We ran r2SCAN+rVV10 shifted to the HSE06 gap on tetragonal ReRb$_{2}$Br$_{5}$F (I4mm, No. 107) and found that its refractive index in the long-wavelength limit is 1.88, its clamped-ion dielectric permittivity ε(∞) is 3.53, its refractive index at a wavelength of 589 nm is 1.94, its zero-frequency electronic birefringence Δn(0) is 0.110, its refractive-index anisotropy at 589 nm is 0.137 and its ν$_{d}$ is 15.